Simulation summary

monoclinic MnS₆Sr₅ in C2/m by r2SCAN+rVV10 => mean on site force constant (Sr) 94 N/m, mean on site force constant (Mn) 26 N/m, mean on site force constant (S) 84 N/m
trigonal HfLaO₆Sb in P3̄1c by r2SCAN => mean on site force constant (La) 142 N/m, mean on site force constant (Hf) 380 N/m, mean on site force constant (Sb) 592 N/m, mean on site force constant (O) 204 N/m